Calculated properties

- La$_{3}$Ni$_{7}$Au$_{2}$ [R$\bar{3}$m]: r2SCAN imaginary part of the interband dielectric function at 3 eV 15, imaginary part of the interband dielectric function at 5 eV 6.7
- Zr$_{2}$FePtBi$_{2}$ [I$\bar{4}$2d], at T = 300 K: r2SCAN cubic-to-harmonic force ratio in percent at classical thermal displacements 13, 4ph percentage of the scattering rate of heat-carrying modes 3, percentage contribution of tunneling to thermal conductivity 2